Simulation summary

| Formula | Space group | Functional | Result |
|---|---|---|---|
| CdMg4S4Se | I-4m2 | DFT-PBEsol | unit cell volume 473.1 Å³; number of atoms in the cell 20 |
| Hf3Si2 | P4/mbm | DFT-PBEsol | unit cell volume 175.8 Å³; number of formula units Z 2 |